{"formula": "tetragonal CeS₄Th", "sg": "P4/mmm", "xc": "r2SCAN", "energy above the convex hull [meV per atom]": 28, "E_coh per atom [eV per atom]": 5.79, "theoretical density [g cm⁻³]": 5.72, "formation energy E_f calculated with spin–orbit coupling (SOC) [eV per atom]": -2.165}
{"formula": "atacamite (ClCu₂H₃O₃)", "xc": "r2SCAN", "11 component of the elastic stiffness tensor in Voigt notation [GPa]": 141, "12 component of the elastic stiffness tensor in Voigt notation [GPa]": 43.2, "13 component of the elastic stiffness tensor in Voigt notation [GPa]": 53.0, "22 component of the elastic stiffness tensor in Voigt notation [GPa]": 119, "23 component of the elastic stiffness tensor in Voigt notation [GPa]": 63.1, "33 component of the elastic stiffness tensor in Voigt notation [GPa]": 84.6}
{"formula": "PdGeS3", "sg": "C2/m", "case": "holes", "xc": "r2SCAN + spin-orbit coupling", "remark": "The undoped crystal's own electrons and holes change the coefficient by 10 μV/K or more up to 10¹⁸ per cm³ at 900 K, and the second set's often at heavier doping and lower temperature too. Those values hang on the gap, and on giving electrons and holes the same relaxation time. r2SCAN usually makes a gap too narrow", "thermopower at room temperature for a doping level of 1e+18 cm⁻³ [uV/K]": 557, "thermopower at room temperature for a doping level of 1e+19 cm⁻³ [uV/K]": 360, "thermopower at room temperature for a doping level of 1e+20 cm⁻³ [uV/K]": 176, "thermopower at room temperature for a doping level of 1e+21 cm⁻³ [uV/K]": 69}
{"formula": "W3Mo4Cr", "sg": "P4/mmm", "xc": "r2SCAN", "⟨ε_2^inter⟩ (800–2500 nm)": 36}
{"formula": "tetragonal Al₈V", "sg": "I4/mmm", "xc": "r2SCAN", "electronic DOS in a window of about ±0.2 eV centered on the Fermi energy [states/eV per atom]": 0.499, "spin polarization near the Fermi level [%]": 5.30, "largest on-site spin moment [μ_B]": 1.591}
{"formula": "tetragonal FeRh₂Zr₃", "sg": "P4/mmm", "xc": "r2SCAN", "width of the photon-energy range with hyperbolic dispersion [eV]": 0.00, "⟨ε_2^inter⟩ (800–2500 nm)": 34}
{"formula": "tetragonal Ag₃Al₄GaTe₁₆Zn₈", "sg": "P4̄m2", "xc": "HSEsol", "theoretical density [g cm⁻³]": 5.38, "E_hull (compound itself excluded from the hull) [meV per atom]": 59}
{"formula": "trigonal NbS₂Se₂W", "sg": "P3m1", "case": "superlattice, 4/4 stacking", "xc": "LDA", "electronic DOS in a window of about ±0.4 eV centered on the Fermi energy [states/eV per atom]": 0.424}
{"formula": "Ta8Mo", "sg": "I4/mmm", "xc": "EAM (force field)", "remark": "without LO-TO splitting", "top zone-centre optical mode [cm^-1]": 181}
{"formula": "rhombohedral Ni₇O₂₁Sr₉", "sg": "R3̄c", "xc": "r2SCAN+U", "1D u_rms(Sr) at 0 K [Å]": 0.039, "1D u_rms(Ni) at 0 K [Å]": 0.038, "1D u_rms(O) at 0 K [Å]": 0.057}
{"formula": "orthorhombic Cr₂S₂Se", "sg": "Immm", "xc": "r2SCAN shifted to the HSE06 gap", "refractive index n (λ → ∞)": 3.34, "electronic part of the relative permittivity (ε_el)": 11.2, "RI at 589 nm": 3.37, "long-wavelength birefringence": 0.274, "589 nm birefringence": 2.469, "direct absorption edge (α = 1 μm⁻¹) [eV]": 1.47}
{"formula": "monoclinic MoO₄Sr", "sg": "P2₁/c", "case": "O-site vacancy (V_O), 4e site at (0.12, 0.65, 0.61), most favorable growth conditions for the defect", "xc": "r2SCAN with HSE06 band edges", "E_form at the VBM (q = +2) [eV]": -6.17, "E_form at the VBM (q = +1) [eV]": -2.21, "E_form at the VBM (q = 0) [eV]": 1.88, "E_form at the VBM (q = -1) [eV]": 7.15, "E_form at the VBM (q = -2) [eV]": 13.09}
{"formula": "rhombohedral Ir₃MgO₂₄S₆", "sg": "R3", "xc": "r2SCAN", "net magnetic moment μ [μB/atom]": 0.03}
{"formula": "orthorhombic In₃Pt₂Ti₂Y", "sg": "Amm2", "xc": "r2SCAN", "V/N [Å³/atom]": 19.8}
{"formula": "cubic Gd₂O₇Ti₂", "sg": "Fd3̄m", "xc": "HSE06", "calculated direct band gap [eV]": 4.50, "experimental value": "band gap = 3.5 eV (cubic pyrochlore)"}
{"formula": "a-HfO₂-Ta₂O₅ (molar ratio 66.7:33.3)", "xc": "r2SCAN with HSE06's shift", "remark": "a learned potential made the glass", "calculated Tauc-plot optical bandgap [eV]": 4.682, "refractive index at a wavelength of 633 nm": 2.146}
{"formula": "Pt5InBi", "sg": "P4/mmm", "case": "neutral Pt vacancy (12-fold site), 28-atom cell, from the pure elements", "xc": "r2SCAN+SOC", "remark": "doubtful: it includes the strain energy of another functional's geometry", "E_f [eV]": 0.56}
{"formula": "AuSn2Sb2", "sg": "Pbam", "xc": "r2SCAN+rVV10", "reflectance at a wavelength of 450 nm [%]": 74, "reflectance at a wavelength of 550 nm [%]": 74, "reflectance at a wavelength of 633 nm [%]": 73, "reflectance at a wavelength of 650 nm [%]": 73}
{"formula": "MgBe2H6", "sg": "C2/c", "xc": "r2SCANh", "calculated band gap [eV]": 5.98}
{"formula": "rhombohedral CoNb₄NiW₂", "sg": "R3̄m", "case": "-1% equibiaxial strain in (0001)", "xc": "PBEsol+DMFT", "calculated band gap [eV]": 0.00}
{"formula": "orthorhombic Ba₃CaTe₄", "sg": "Cmmm", "xc": "r2SCAN+rVV10", "electric field gradient V_zz at Ca [×10²¹ V/m²]": 0.22, "quadrupole asymmetry parameter for calcium": 0.22, "magnitude of the Ca quadrupole coupling constant [MHz]": 0.221, "highest-frequency Ca NQR line [MHz]": 0.047}
{"formula": "tetragonal AgCaF₄", "sg": "I4/mcm", "xc": "r2SCAN", "net magnetic moment μ [μB/atom]": 0.00}
{"formula": "monoclinic S₃Sn₂Te", "sg": "C2/m", "xc": "r2SCAN+rVV10", "46 component of the elastic stiffness tensor in Voigt notation [GPa]": -0.7}
{"formula": "triclinic H₈N₂O₁₃P₄Sn", "sg": "P1̄", "xc": "r2SCAN+rVV10", "energy above the convex hull [meV per atom]": 0.0, "E_coh per atom [eV per atom]": 4.64, "theoretical density [g cm⁻³]": 2.74, "formation energy E_f calculated with spin–orbit coupling (SOC) [eV per atom]": -1.673}